DFT results

Zr2NiP0.5As1.5 (P63/mmc), random alloy by r2SCAN meta-GGA => mean separation between nearest-neighbor zirconium and phosphorus atoms 2.62 Å, mean separation between nearest-neighbor zirconium and arsenic atoms 2.70 Å, mean separation between nearest-neighbor nickel and phosphorus atoms 2.17 Å, mean separation between nearest-neighbor nickel and arsenic atoms 2.26 Å
CuAlₓSc₁₋ₓO₂ (x = 0.367) (R3̄m), disordered solid solution by r2SCAN meta-GGA => mean separation between nearest-neighbor aluminum and oxygen atoms 1.94 Å, mean separation between nearest-neighbor scandium and oxygen atoms 2.10 Å
CoₓGa₁₋ₓPt₃ (x = 0.25) (Pm3̄m), disordered solid solution by r2SCAN meta-GGA => mean separation between nearest-neighbor cobalt and platinum atoms 2.75 Å, mean separation between nearest-neighbor gallium and platinum atoms 2.76 Å
Cu₂SiSe₀.₃₁₂S₂.₆₈₈ (Cc), disordered solid solution by r2SCAN meta-GGA => mean separation between nearest-neighbor copper and selenium atoms 2.41 Å, mean separation between nearest-neighbor copper and sulfur atoms 2.29 Å, mean separation between nearest-neighbor silicon and selenium atoms 2.30 Å, mean separation between nearest-neighbor silicon and sulfur atoms 2.17 Å
CaVₓZr₁₋ₓO₃ (x = 0.625) (Pnma), disordered solid solution by r2SCAN+U => mean separation between nearest-neighbor vanadium and oxygen atoms 1.95 Å, mean separation between nearest-neighbor zirconium and oxygen atoms 2.08 Å